Calculated properties

At the r2SCAN level, ordered Hf0.75Zr0.25O2 in P-42m (under uniaxial strain of -1% in the [001] direction) shows an ε_s of 79.1. According to r²SCAN+rVV10, Li2Al2SeSCl4 in C2 has a magnetization M of 0.00 Bohr magnetons per atom.